Computed values

[LDA] HgHf2Ti (P4/mmm): formation energy = -0.14 eV/atom
[r²SCAN+U+rVV10] CsHgNiCl₆ (C2, no. 5): nearest neighbours (Ni–Cl) = 2.34 Å, nearest neighbours (Hg–Cl) = 2.51 Å, nearest neighbours (Cs–Cl) = 3.42 Å
[r²SCAN+rVV10] C12H10Eu2O16 (P-1), (1-10) surface, ending in H over half a plane of O and H: surface energy = 0.32 J/m2
[r2SCAN] Sc6Ni2As (Immm): plasma frequency = 1.41 eV, rms Fermi velocity = 1.34 ×10⁵ m/s, resistivity times mean free path = 37.6 ×10⁻¹⁶ Ω m², lowest plasma frequency = 1.30 eV, highest plasma frequency = 1.55 eV, resistivity times mean free path along best axis = 31.7 ×10⁻¹⁶ Ω m²
[vdW-DF2] hcp titanium: elastic constant C33 = 174 GPa, elastic constant C44 = 38.5 GPa, elastic constant C66 = 44.9 GPa; vs experiment: C33 180.7 GPa (α, hexagonal close-packed, single crystal, 298 K, adiabatic), C44 46.7 GPa (hcp, single crystal, 298 K), C66 35.2 GPa (single crystal)
[r2SCAN] fluorite-type PtSn₂: electron phonon coupling lambda = 0.34, three lowest branches share of lambda = 66 %, superconducting temperature = 0.00 K, superconducting temperature anisotropic = 0.00 K, Sommerfeld coefficient with phonon enhancement = 2.9 mJ/(K² mol of formula units), states of both spins at Fermi level = 0.30 per eV per atom
[r2SCAN] Cr₃NiN (P2₁/m, no. 11): mean Bader charge (Cr) = 0.83 e, mean Bader charge (Ni) = -0.87 e, mean Bader charge (N) = -1.61 e
[r2SCAN] TiVPt₂ (I4/mmm, no. 139): density = 13.64 g/cm³, energy above competing phases = 0 meV/atom, cohesive energy = 6.02 eV/atom, states at Fermi level = 0.53 per eV per atom
[r2SCAN] CaAg₂Zn₃ (P6/mmm, no. 191), neutral Ca vacancy defect: change of the net moment by a vacancy = 0.00 μB
[r2SCAN] BaCuAl₆ (P4/mmm, no. 123): plasma energy = 4.6 eV, root mean square Fermi speed = 0.72 ×10⁶ m/s, coupling weighted logarithmic mean phonon energy = 20 meV, coupling weighted root mean square phonon energy = 26 meV, lambda times mean square phonon energy = 230 meV², phonon energy below which half of lambda lies = 22 meV
[PBEsol] CoPtGa₈ (Cmmm, no. 65): volume = 17.6 Å³/atom
[SG4] TiIrCoGe (I4̄m2, no. 119), +2% [001] uniaxial strain: lowest optical phonon at the zone centre (negative if imaginary) = 121.5 cm⁻¹